Computed values

When Sc2GaGe2 in Immm is calculated with DFT (r2SCAN), the shear elastic modulus is 47.5 GPa, the elastic modulus is 121 GPa, the transverse contraction ratio is 0.28, the ρ_calc is 5.45 g/cm³, the hydrostatic bulk modulus is 90.5 GPa and the elastic anisotropy index Aᵁ is 0.79.
When Vac_{O}–Al_{Hf} in ordered Hf0.5Zr0.5O2 in Pc (ordered mixed crystal) is calculated with hybrid DFT (HSE06), the trap level Et − Ev (2+/+) is 0.52 eV, the trap depth Ec − Et (2+/+) is 5.06 eV, the trap level Et − Ev (+/0) is 4.16 eV, the trap depth Ec − Et (+/0) is 1.42 eV, the trap level Et − Ev (0/-) is 4.30 eV and the trap depth Ec − Et (0/-) is 1.28 eV.